When TiSnSe$_{3}$ (P2$_{1}$/m) is calculated with r²SCAN+rVV10, the Im ε$_{inter}$ at ħω = 0.5 eV is 6.8, the Im ε$_{inter}$ at ħω = 0.75 eV is 17, the Im ε$_{inter}$ at ħω = 1 eV is 18, the Im ε$_{inter}$ at ħω = 1.25 eV is 17, the Im ε$_{inter}$ at ħω = 1.5 eV is 13 and the Im ε$_{inter}$ at ħω = 2 eV is 7.0. When Pd$_{2}$RhSe$_{2}$ (Ibam) is calculated with r²SCAN, the Im ε$_{inter}$ at ħω = 0.5 eV is 40, the Im ε$_{inter}$ at ħω = 0.75 eV is 41, the Im ε$_{inter}$ at ħω = 1 eV is 32, the Im ε$_{inter}$ at ħω = 1.25 eV is 28, the Im ε$_{inter}$ at ħω = 1.5 eV is 26 and the Im ε$_{inter}$ at ħω = 2 eV is 23.